Computed values

With DFT (r2SCAN), we obtain for GaIn4Mg4 in I4/mmm an ε2 at 3 eV excluding the intraband (Drude) term of 4.5 and an ε2 at 5 eV excluding the intraband (Drude) term of 1.1.
With DFT (r2SCAN), we obtain for AuPdTaTi in P4mm an ε2 at 3 eV excluding the intraband (Drude) term of 16 and an ε2 at 5 eV excluding the intraband (Drude) term of 9.6.
Calculations on Cu3Pt in I4/mmm with DFT (r2SCAN) yield an ε2 at 3 eV excluding the intraband (Drude) term of 10 and an ε2 at 5 eV excluding the intraband (Drude) term of 4.9.
Calculations on Ta5NbMo6 in Immm with DFT (r2SCAN) yield an ε2 at 0.5 eV excluding the intraband (Drude) term of 46, an ε2 at 0.75 eV excluding the intraband (Drude) term of 32, an ε2 at 1 eV excluding the intraband (Drude) term of 27, an ε2 at 1.25 eV excluding the intraband (Drude) term of 29, an ε2 at 1.5 eV excluding the intraband (Drude) term of 20 and an ε2 at 2 eV excluding the intraband (Drude) term of 16.
With DFT (r2SCAN), we obtain for NiIr3 in I4/mmm an ε2 at 0.5 eV excluding the intraband (Drude) term of 202, an ε2 at 0.75 eV excluding the intraband (Drude) term of 131, an ε2 at 1 eV excluding the intraband (Drude) term of 93, an ε2 at 1.25 eV excluding the intraband (Drude) term of 61, an ε2 at 1.5 eV excluding the intraband (Drude) term of 52 and an ε2 at 2 eV excluding the intraband (Drude) term of 35.
With DFT (r2SCAN), we obtain for InAgZr4 in Cmmm an ε2 at 0.5 eV excluding the intraband (Drude) term of 72, an ε2 at 0.75 eV excluding the intraband (Drude) term of 51, an ε2 at 1 eV excluding the intraband (Drude) term of 35, an ε2 at 1.25 eV excluding the intraband (Drude) term of 30, an ε2 at 1.5 eV excluding the intraband (Drude) term of 23 and an ε2 at 2 eV excluding the intraband (Drude) term of 20.
Calculations on CuNi2Mn in P4/mmm with DFT (r2SCAN) yield an ε2 at 3 eV excluding the intraband (Drude) term of 13 and an ε2 at 5 eV excluding the intraband (Drude) term of 7.6.
With DFT (r2SCAN), we obtain for CaCu4Sn2 in I4/mcm an ε2 at 3 eV excluding the intraband (Drude) term of 15 and an ε2 at 5 eV excluding the intraband (Drude) term of 6.3.
Calculations on Ir3Ca2As4 in Fmmm with DFT (r2SCAN) yield an ε2 at 0.5 eV excluding the intraband (Drude) term of 12, an ε2 at 0.75 eV excluding the intraband (Drude) term of 7.4, an ε2 at 1 eV excluding the intraband (Drude) term of 13, an ε2 at 1.25 eV excluding the intraband (Drude) term of 11, an ε2 at 1.5 eV excluding the intraband (Drude) term of 13 and an ε2 at 2 eV excluding the intraband (Drude) term of 17.
Calculations on GaAgNi2 in P4/mmm with DFT (r2SCAN) yield an ε2 at 3 eV excluding the intraband (Drude) term of 12 and an ε2 at 5 eV excluding the intraband (Drude) term of 6.5.
Calculations on SnGaCuRhLa in P4/nmm with DFT (r2SCAN) yield an ε2 at 0.5 eV excluding the intraband (Drude) term of 38, an ε2 at 0.75 eV excluding the intraband (Drude) term of 35, an ε2 at 1 eV excluding the intraband (Drude) term of 41, an ε2 at 1.25 eV excluding the intraband (Drude) term of 29, an ε2 at 1.5 eV excluding the intraband (Drude) term of 24 and an ε2 at 2 eV excluding the intraband (Drude) term of 19.
Calculations on Zn6AgNi in P4/mmm with DFT (r2SCAN) yield an ε2 at 3 eV excluding the intraband (Drude) term of 12 and an ε2 at 5 eV excluding the intraband (Drude) term of 4.3.